{"formula": "Hg10GeTcTe4S8", "sg": "P1", "xc": "r2SCAN+rVV10", "unit cell volume [Å³]": 651.1, "number of formula units Z": 1}
{"formula": "WAl5", "sg": "P6322", "xc": "EAM (force field)", "volume of the unit cell [Å³]": 202.6, "number of formula units Z": 2, "volume per atom [Å³]": 16.89}
{"formula": "ordered Zr0.5Ti0.5O2", "sg": "Pmma", "xc": "rigid-ion Morse (force field)", "unit-cell volume (12 atoms) [Å³]": 155.7}
{"formula": "Ag4SbSn", "sg": "P4mm", "xc": "r2SCAN", "unit cell volume (6 atoms) [Å³]": 124.5, "volume per atom [Å³]": 20.75}
{"formula": "NaSe (disodium diselenide)", "sg": "P6_3/mmc", "xc": "HSE06", "cell volume (8 atoms) [Å³]": 205.4}
{"formula": "RuCu3Al8", "sg": "C222", "xc": "r2SCAN", "volume of the conventional unit cell (24 atoms) [Å³]": 353.3}
{"formula": "EuO6ReSr2", "sg": "P2_1/c", "xc": "r2SCAN", "cell volume V (20 atoms) [Å³]": 286.4, "volume per atom [Å³]": 14.32}
{"formula": "As3Be2PSi2", "sg": "C2", "xc": "HSE06", "unit cell volume (16 atoms) [Å³]": 292.0}
{"formula": "AcLaO2Te", "sg": "I4mm", "xc": "r2SCAN", "conventional cell volume (10 atoms) [Å³]": 235.8}
{"formula": "INbTe4", "sg": "P-1", "xc": "r2SCAN+D4", "unit cell volume (12 atoms) [Å³]": 399.7}
{"formula": "Co2Se3Zr", "sg": "P2_1/m", "xc": "r2SCAN+rVV10", "unit-cell volume (24 atoms) [Å³]": 509.5}
{"formula": "Cl5Cs2CuPd", "sg": "P4/mmm", "xc": "r2SCAN+rVV10", "volume of the conventional unit cell [Å³]": 238.0, "number of formula units Z": 1, "volume per atom [Å³]": 26.44}
{"formula": "Na2BrF8", "sg": "C2/m", "xc": "r2SCAN", "cell volume V [Å³]": 307.6, "number of atoms in the cell": 22}
{"formula": "Hf2OTi2", "sg": "P-3m1", "xc": "r2SCAN", "unit cell volume [Å³]": 82.16, "number of formula units Z": 1, "volume per atom [Å³]": 16.43}
{"formula": "InZnZr", "sg": "P6_3/mmc", "xc": "r2SCAN", "unit cell volume (6 atoms) [Å³]": 116.2, "volume per atom [Å³]": 19.37}
{"formula": "hexagonal barium diiodide", "xc": "r2SCAN+rVV10", "unit cell volume (9 atoms) [Å³]": 373.0, "volume per atom [Å³]": 41.44}
{"formula": "wurtzite aluminium nitride", "sg": "P6_3mc", "xc": "PBEsol", "unit cell volume (4 atoms) [Å³]": 42.14}
{"formula": "Cl6Co2KNa", "sg": "C2/c", "xc": "r2SCAN+U+rVV10", "unit cell volume (40 atoms) [Å³]": 1096}
{"formula": "MnV4", "sg": "R-3m", "xc": "PBEsol", "volume of the unit cell (hexagonal axes, Z = 3) [Å³]": 185.3}
{"formula": "LiPb2Sn", "sg": "Fm-3m", "xc": "PET-OMat-S (machine-learned potential)", "volume of the conventional unit cell (Z = 4) [Å³]": 442.5}
{"formula": "Ga2MgRh2Y", "sg": "P-3m1", "xc": "MACE-MPA-0 (machine-learned potential)", "unit cell volume (6 atoms) [Å³]": 108.4}
{"formula": "BaSrTi2O6 (BST 50/50)", "sg": "P4mm", "xc": "PET-MAD-S 1.6+D3(BJ) (machine-learned potential)", "volume of the conventional unit cell [Å³]": 122.7, "number of atoms in the cell": 10}
{"formula": "F11Rh2Sr", "sg": "I4/mcm", "xc": "r2SCAN", "unit cell volume (Z = 4) [Å³]": 850.6, "volume per atom [Å³]": 15.19}
{"formula": "Ni2HfGa", "sg": "Fm-3m", "xc": "r2SCAN", "volume of the unit cell [Å³]": 217.8, "number of formula units Z": 4, "volume per atom [Å³]": 13.61}